* B2 AlRu: MACE-MPA-0 (machine-learned potential) cell volume V (Z = 1) 27.25 Å³
* Mg4LaAg (P4/mmm): SCAN+rVV10 cell volume V (6 atoms) 138.0 Å³
* orthorhombic Sc2TiGeO7 (#36): PBE cell volume V (44 atoms) 494.9 Å³
* trigonal ScGaN2 (#156): PBE cell volume V 53.31 Å³, number of formula units Z 1
* α-quartz SiO2 (P3221): PBEsol cell volume V 116.1 Å³, number of formula units Z 3
* tetragonal K2TlCd2F7 (#139): r2SCAN cell volume V (Z = 2) 425.0 Å³, volume per atom 17.71 Å³
* rhombohedral La3Au3Bi2SbH3 (#146): HSE06 cell volume V (hexagonal axes, 36 atoms) 777.9 Å³
* cubic Ra2LaOsO6 (#225): PBE0 cell volume V (40 atoms) 646.0 Å³, volume per atom 16.15 Å³